Calculated properties

formula  symmetry  functional  result
chromium(III) chloride  R-3  HSE  calculated single-layer band gap 4.09 eV
cadmium vanadium iodide CdVI4  C2/m  r2SCAN+U+rVV10  calculated single-layer band gap 2.19 eV; calculated minimum vertical band gap of the free-standing layer 2.40 eV; calculated monolayer band gap with spin-orbit coupling 2.16 eV
C16H12CoN8  P-1  HSE  calculated single-layer band gap 3.42 eV
ZrIBr  P2_1/m  HSE  calculated single-layer band gap 0.91 eV